Calculated properties

Calculations on Ca₂Sn₂SeS₃ [I4/mmm] with WC yield a unit cell volume of 382.1 Å³, a number of atoms in the cell of 16 and a volume per atom of 23.88 Å³.
Calculations on NaV₂O₅ [C2/m] with r²SCAN yield a volume of the conventional unit cell of 189.0 Å³ and a number of formula units Z of 2.
Calculations on Zn₃HgTe₄ [P-43m] with PBEsol yield a unit-cell volume of 236.0 Å³ and a number of atoms in the cell of 8.
With r²SCAN, we obtain for Tb₂NiAs₂ [P6₃/mmc] a volume of the unit cell of 207.2 Å³ and a number of atoms in the cell of 10.
With r²SCAN+D4, we obtain for TiTeSe [P21/m] a conventional cell volume (6 atoms) of 153.5 Å³.
With r²SCAN, we obtain for BaSO4 [Pnma] a cell volume V (Z = 4) of 348.5 Å³ and a volume per atom of 14.52 Å³.
With PBEsol, we obtain for MoIn₄ [Immm] a unit-cell volume of 232.8 Å³ and a number of formula units Z of 2.
Calculations on MoW3Ge8 [Immm] with PBEsol yield a unit-cell volume of 357.5 Å³ and a number of formula units Z of 2.
Calculations on CdHgTe₂ [R3m] with PBE yield a unit cell volume (hexagonal axes) of 438.2 Å³ and a number of atoms in the cell of 12.
With HSE06, we obtain for Li₂MgCoN₂ [R3m] (remark: not the ground state) a unit cell volume (hexagonal axes, 18 atoms) of 176.2 Å³ and a volume per atom of 9.790 Å³.
With PBEsol, we obtain for Sc₄C₂SbTe [P-6m2] a unit cell volume of 140.3 Å³, a number of formula units Z of 1 and a volume per atom of 17.54 Å³.
Calculations on Mg₃Zn₄S₃Se₄ [Imm2] with PBEsol yield a unit cell volume of 629.1 Å³ and a number of formula units Z of 2.